Computed values

Crystal  Symmetry  Functional  Result
La2Ni4GaAs3  P-4m2  r2SCAN  unscreened Drude plasma energy 3.91 eV; lowest bare plasma energy over all polarisations 3.06 eV; lowest bulk plasmon energy 15.43 eV; percentage of solar radiation absorbed by an opaque slab 48 %; daylight transmittance of a 10 nm film 33 %; hyperbolic bandwidth 0.00 eV
Ti3SiN2  P63/mmc  r2SCAN  unscreened Drude plasma energy 3.18 eV; lowest bare plasma energy over all polarisations 3.03 eV; lowest bulk plasmon energy 16.03 eV; plasmonic FOM (−Re ε/Im ε) at 633 nm 0.61; percentage of solar radiation absorbed by an opaque slab 35 %; daylight transmittance of a 10 nm film 24 %
LaScNi2Ge2  P-3m1  r2SCAN  unscreened Drude plasma energy 3.81 eV; lowest bare plasma energy over all polarisations 3.54 eV; lowest bulk plasmon energy 14.68 eV; percentage of solar radiation absorbed by an opaque slab 53 %; daylight transmittance of a 10 nm film 33 %; hyperbolic bandwidth 0.00 eV
Ca2Ir2Si2B  C2/m  r2SCAN  unscreened Drude plasma energy 3.25 eV; lowest bare plasma energy over all polarisations 2.00 eV; lowest bulk plasmon energy 17.07 eV; percentage of solar radiation absorbed by an opaque slab 54 %; daylight transmittance of a 10 nm film 37 %; hyperbolic bandwidth 0.00 eV
Mg2Ir2Ge3  C2/m  r2SCAN  unscreened Drude plasma energy 4.72 eV; lowest bare plasma energy over all polarisations 3.73 eV; lowest bulk plasmon energy 18.93 eV; percentage of solar radiation absorbed by an opaque slab 48 %; daylight transmittance of a 10 nm film 33 %; hyperbolic bandwidth 0.00 eV
Er2Mg2Ru  I4/mmm  r2SCAN  unscreened Drude plasma energy 4.67 eV; lowest bare plasma energy over all polarisations 4.36 eV; lowest bulk plasmon energy 12.32 eV; plasmonic FOM (−Re ε/Im ε) at 633 nm 0.33; percentage of solar radiation absorbed by an opaque slab 39 %; daylight transmittance of a 10 nm film 25 %
ScTi2Pd9  P4/mmm  r2SCAN  unscreened Drude plasma energy 3.27 eV; lowest bare plasma energy over all polarisations 3.17 eV; lowest bulk plasmon energy 9.22 eV; percentage of solar radiation absorbed by an opaque slab 40 %; daylight transmittance of a 10 nm film 13 %; hyperbolic bandwidth 0.00 eV
Ni8SbP2  C2/m  r2SCAN  unscreened Drude plasma energy 3.72 eV; lowest bare plasma energy over all polarisations 2.85 eV; lowest bulk plasmon energy 20.01 eV; plasmonic FOM (−Re ε/Im ε) at 633 nm 0.10; percentage of solar radiation absorbed by an opaque slab 44 %; daylight transmittance of a 10 nm film 30 %